Simulation summary

We ran r2SCAN on pre-perovskite PbTiO3 (I4/m) and found that its energy above hull is 5 meV/atom, its cohesive energy is 5.74 eV/atom, its density is 6.84 g/cm³ and its formation energy with spin-orbit coupling is -2.480 eV/atom. Measurements on PbTiO3 (P4mm) find a formation enthalpy of -1195 kJ/mol, or -2.4765 eV/atom (298 K). Measurements on PbTiO3 (macedonite, tetragonal perovskite, P4mm) find a density of 7.82 g/cm³.